{"formula": "ordered BaIrAl₃.₅In₀.₅", "sg": "P2/m", "xc": "PET-OMat-S (machine-learned potential)", "bulk modulus [GPa]": 55}
{"formula": "Ti2NbSi2", "sg": "P4/mbm", "xc": "r2SCAN+rVV10", "bulk modulus [GPa]": 170}
{"formula": "B2 PdIn", "xc": "PBEsol", "bulk modulus [GPa]": 137}
{"formula": "PdCu₆Al₇", "sg": "P2/m", "xc": "r2SCAN", "bulk modulus [GPa]": 140}
{"formula": "Mn₂O₃", "sg": "R3̄", "lab value": "Mn2O3 (phase not stated): bulk modulus 169.1 GPa", "xc": "r2SCAN+U", "bulk modulus [GPa]": 194}
{"formula": "ZrV₂C₂", "sg": "R3̄m", "xc": "HSE06", "bulk modulus [GPa]": 234}
{"formula": "Li₈CoO₆", "sg": "P6₃cm", "xc": "r2SCAN+U", "bulk modulus [GPa]": 80}
{"formula": "AlB₂", "sg": "P6/mmm", "lab value": "bulk modulus 170 GPa", "xc": "LDA", "bulk modulus [GPa]": 197}